Ta$_2$Te$_2$O$_{11}$ in C2/c was studied in HSE, where its unit-cell volume equals 706.8 Å³ and its number of formula units Z equals 4.
Within r²SCAN, CaTi$_2$InGa$_3$ in Fmm2 is found to have a unit-cell volume (Z = 4) of 527.5 Å³.
Within GGA-PBEsol, Ag$_2$NbAsO$_6$ in R32 is found to have a unit-cell volume (hexagonal axes) of 412.6 Å³, a number of atoms in the cell of 30 and a volume per atom of 13.75 Å³.
TiO in P-62m was studied in r²SCAN, where its unit-cell volume (Z = 3) equals 61.55 Å³.
Tl$_2$CaO$_2$ in P-3m1 was studied in r²SCAN, where its unit-cell volume (5 atoms) equals 97.85 Å³.
zinc-blende mercury(II) telluride was studied in PBE+D4, where its unit-cell volume (Z = 4) equals 285.4 Å³.
YBiO$_4$ in I4$_1$/amd was studied in PET-OMat-S (machine-learned potential), where its unit-cell volume (24 atoms) equals 386.3 Å³ and its volume per atom equals 16.09 Å³.
LiTiBO4 in I-4 was studied in r²SCAN, where its unit-cell volume (14 atoms) equals 150.4 Å³ and its volume per atom equals 10.74 Å³.
Within r²SCAN, GaAsSe$_3$Te in P1 is found to have a unit-cell volume (Z = 1) of 199.7 Å³.
Ta$_3$CN$_2$ in Amm2 was studied in GGA-PBEsol, where its unit-cell volume (12 atoms) equals 137.8 Å³.
Within GGA-PBEsol, Ag$_3$SbTe$_4$ in C2/m is found to have a unit-cell volume (Z = 2) of 407.9 Å³.
Within SCAN+rVV10, C$_{10}$H$_6$As$_4$S$_4$ in Fmmm is found to have a unit-cell volume (Z = 4) of 1568 Å³.